Calculated properties

HSE06+SOC run on junction between In₀.₉₃₇₅Ga₀.₀₆₂₅As₀.₉₃₇₅Sb₀.₀₆₂₅ and In₀.₆₂₅Al₀.₂₅Ga₀.₁₂₅As₀.₇₅Sb₀.₂₅ (substrate: InAs(001)) finished: valence-band edge of In₀.₉₃₇₅Ga₀.₀₆₂₅As₀.₉₃₇₅Sb₀.₀₆₂₅ above that of In₀.₆₂₅Al₀.₂₅Ga₀.₁₂₅As₀.₇₅Sb₀.₂₅ = -0.0646 eV, calculated bandgap of In₀.₉₃₇₅Ga₀.₀₆₂₅As₀.₉₃₇₅Sb₀.₀₆₂₅ = 0.202 eV
r2SCAN run on Sc6RhAs2 (P-62m) finished: Curie point = 351 K, T_ord (mean field) = 467 K, Curie-Weiss temperature θ_CW = 467 K, total magnon bandwidth W_mag = 294 meV
PBEsol run on trigonal SrRuNiO₆ (P312) finished: density of states within about 0.2 eV of the Fermi energy = 0.553 states/eV per atom, DOS spin polarization near E_F = 62.29 %, G_H = 30.21 GPa, polycrystalline Young's modulus (Hill) = 82.64 GPa, c11 = 197.5 GPa, c12 = 115.4 GPa
r2SCAN shifted to the HSE06 gap run on Cu2GaBS4 (I-4) finished: direct absorption onset at α = 1 μm⁻¹ = 3.20 eV, calculated absorption onset energy minus bandgap = 0.12 eV, direct absorption onset at α = 10 μm⁻¹ = 3.61 eV, optical absorption coefficient for vertical transitions at a wavelength of 589 nm = 0.00 per μm, ideal solar cell efficiency for a 0.5 μm thick absorber with direct absorption only = 3.0 %